DFT results

BaAgF₅ (C2/c) by r2SCAN → mean Bader basin volume (Ag) 13.2 Å³, mean Bader basin volume (Ba) 23.6 Å³, mean Bader basin volume (F) 14.0 Å³
SrZnF4 (I41/a), F vacancy, in the growth that favours it most by r2SCAN with HSE06 band edges (remark: further charges may be stable) → formation energy with Fermi level at valence band top (charge +1) -4.03 eV, formation energy with Fermi level at valence band top (charge 0) 1.93 eV, formation energy with Fermi level at valence band top (charge -1) 7.86 eV
Ba₃MoOSe₄ (P1̄) by r2SCAN → energy of formation -1.99 eV/atom
Cs2LiTlBr6 (Fm-3m) by r2SCAN+rVV10 → energy above hull 5 meV/atom, cohesive energy 2.90 eV/atom, density 4.89 g/cm³, formation energy with spin-orbit coupling -1.444 eV/atom
CoTcCl₆ (C2/m) by r2SCAN+U+rVV10 → net moment 0.00 μB/atom
MgGa₂SnN₄ (I4̄2m) by a search for surface states (r2SCAN+rVV10) (remark: may differ on a face or cut of like energy) → calculated reach of empty surface states into the gap 0.16 eV, calculated reach of filled surface states into the gap 0.27 eV, calculated part of the gap that surface states fill 0.43 eV
Sc₄AuGa₃ (Pmm2) by r2SCAN → plasma frequency 3.18 eV, rms Fermi velocity 3.45 ×10⁵ m/s, resistivity times mean free path 18.2 ×10⁻¹⁶ Ω m², lowest plasma frequency 1.90 eV, highest plasma frequency 4.50 eV, resistivity times mean free path along best axis 9.94 ×10⁻¹⁶ Ω m²
Pd2Co3Ni2 (R3m), -2% biaxial strain in the (11-20) plane by PBEsol → volume 11.5 Å³/atom